Simulation summary

## Ca11Al14O32 (C2), N on O's site, site 4c at 0.15 0.55 0.44
r²SCAN with HSE06 band edges results
PL band width W(300 K) for hole capture by the -1 state: 0.71 eV

## Mg3ZnS4 (P-43m), Li on the Mg site (Li_Mg)
r²SCAN with HSE06 band edges results
full width at half maximum of the emission band at room temperature for electron capture at charge 0: 0.51 eV

## Al2CS (I-42d), interstitial C
r²SCAN with HSE06 band edges results
remark: further charges may be stable
PL band width W(300 K) for hole capture by the +1 state: 0.62 eV

## Sc4In2O9 (P-3c1), Sc vacancy, site 4d at 1/3 2/3 0.31
r²SCAN with HSE06 band edges results
full width at half maximum of the emission band at room temperature for electron capture at charge -2: 0.69 eV

## hexagonal BN, As interstitial (As_i)
r²SCAN+rVV10 with HSE06 band edges results
PL band width W(300 K) for hole capture by the -1 state: 0.62 eV

## Lu2Mo3O12 (Pbcn), Ce on the Lu site (Ce_Lu)
r²SCAN with HSE06 band edges results
PL band width W(300 K) for hole capture by the 0 state: 0.73 eV

## Li4Ta3NbO12 (R3), O-site vacancy (V_O), Wyckoff site 9b, x = 0.05, y = 0.34, z = 0.61
r²SCAN with HSE06 band edges results
remark: further charges may be stable
PL band width W(300 K) for hole capture by the +1 state: 0.70 eV

## MgBeSe2 (I-42d), Er on the Mg site (Er_Mg)
r²SCAN with HSE06 band edges results
remark: further charges may be stable
PL band width W(300 K) for hole capture by the 0 state: 0.28 eV

## 8H-SiC (P63mc), Al on C's site, site 2b at 1/3 2/3 0.22
HSE06 results
remark: further charges may be stable
PL band width W(300 K) for hole capture by the -1 state: 0.43 eV

## berlinite (AlPO4), N on the O site (N_O), Wyck. 6c, x/a = 0.16, y/b = 0.74, z/c = 0.78
r²SCAN with HSE06 band edges results
full width at half maximum of the emission band at room temperature for electron capture at charge 0: 0.87 eV

## ZnGa2O4 (Imma), O-site vacancy (V_O), Wyckoff position 8h (0, 0.01, 0.24)
r²SCAN with HSE06 band edges results
remark: further charges may be stable
PL band width W(300 K) for hole capture by the +1 state: 0.61 eV

## Li3TlTiS4 (P-43m), Ti on Li's site
r²SCAN+rVV10 with HSE06 band edges results
PL band width W(300 K) for hole capture by the 0 state: 0.32 eV